First-principles data

ReTeS (space group F-43m) | r2SCAN + SOC (remark: The undoped crystal's own electrons and holes change the coefficient by 10 μV/K or more up to 10¹⁹ per cm³ at 300 K, up to 10¹⁹ at 600 K and up to 10²⁰ at 900 K, and the second set's often at heavier doping and lower temperature too. Those values hang on the gap, and on giving electrons and holes the same relaxation time. r2SCAN usually makes a gap too narrow. HSE06 gives these bands a gap of 0.43 eV) | undoped carriers of each sign (300 K) 1.6e+18 per cm³ | undoped carriers of each sign (600 K) 1.8e+19 per cm³ | undoped carriers of each sign (900 K) 6.3e+19 per cm³
wolframite TaInO4 (space group P2/c) | revPBE+D3 | isotropic shear modulus 68.9 GPa | isotropic Young's modulus 182 GPa | isotropic Poisson's ratio 0.322 | elastic constant C11 245 GPa | elastic constant C12 141 GPa | elastic constant C13 139 GPa
ScCuLa2O6 (space group P21/c) | DFT (r2SCAN) | bulk modulus 161 GPa
CuRh3 (space group R-3m) | DFT (r2SCAN) | energy of formation 0.0 eV/atom
AlGa2PAs2 (space group I-4m2), +2% uniaxial strain along [100] | DFT (r2SCAN) | lowest optical phonon at the zone centre (negative if imaginary) 88.79 cm⁻¹ | mean electronic relative permittivity 9.716 | long-wavelength refractive index (mean over directions) 3.117
MnSiN2 (space group Pna21) | DFT (r2SCAN) | mean phonon frequency (Mn) 196 cm-1 | mean phonon frequency (Si) 518 cm-1 | mean phonon frequency (N) 616 cm-1
Ga2TaSbO8 (space group Cmmm) | DFT (r2SCAN) | calculated least direct gap 2.44 eV | calculated band gap with spin-orbit coupling 2.35 eV
LaPdSbO6 (space group P312), Pd on La's site | r2SCAN with HSE06 band edges | unpaired electrons (charge +3) 0.00 | unpaired electrons (charge +1) 0.00 | unpaired electrons (charge 0) 1 | unpaired electrons (charge -1) 2 | unpaired electrons (charge -2) 1 | unpaired electrons (charge -3) 0.00
Cd4Mg3Se7 (space group R3m) | DFT (PBEsol) | energy of formation -0.8 eV/atom
α-quartz SiO2 (space group P3221), P–F complex (P_Si–F_O) | DFT (r2SCAN) | binding energy (positive if they attract) (F_O(-1) + P_Si(+1) → F_O–P_Si(0)) 3.07 eV
MgS (space group Pm-3n) | r2SCAN+rVV10 shifted to the HSE06 gap | onset of direct absorption at 10 per μm 5.65 eV | direct absorption at 589 nm 0.00 per μm | efficiency of an ideal solar cell 0.5 μm thick by direct absorption 0.0 %
Al2Ge2O7 (space group C2/c), temperature: 300 | DFT (r2SCAN) | lattice thermal conductivity along c at 300 K by the Boltzmann equation in r2SCAN 11.69 W/(m K)